Computed values

Ba2MgIn7 (space group P-4m2)
functional: DFT (r2SCAN)
interband ε2 (3 eV): 14
interband ε2 (5 eV): 4.1